First-principles data

LaAuSi [Immm] by r2SCAN meta-GGA → average partial charge on lanthanum by Bader partitioning 1.64 e, average partial charge on gold by Bader partitioning -1.22 e, average partial charge on silicon by Bader partitioning -0.42 e
orthorhombic Ag2K2SiS4 [Fddd, #70] by r2SCAN meta-GGA → average partial charge on potassium by Bader partitioning 0.84 e, average partial charge on silver by Bader partitioning 0.35 e, average partial charge on silicon by Bader partitioning 2.65 e, average partial charge on sulfur by Bader partitioning -1.25 e
trigonal thallium barium lanthanum bromide TlBaLaBr6 [P-31c, #163] by r2SCAN+rVV10 → average partial charge on thallium by Bader partitioning 0.73 e, average partial charge on barium by Bader partitioning 1.58 e, average partial charge on lanthanum by Bader partitioning 2.02 e, average partial charge on bromine by Bader partitioning -0.72 e
tetragonal cesium barium titanium fluoride CsBa2Ti2F11 [I-4m2, #119] by r2SCAN+U → average partial charge on cesium by Bader partitioning 0.95 e, average partial charge on barium by Bader partitioning 1.74 e, average partial charge on titanium by Bader partitioning 2.18 e, average partial charge on fluorine by Bader partitioning -0.80 e